Computed values

cubic IrSbTe (P213) by DFT-HSE06 -> enthalpy of formation -0.6 eV/atom
cubic KBaP (F-43m) by AM05 (remark: doubtful: it includes the strain energy of another functional's geometry) -> enthalpy of formation -0.6 eV/atom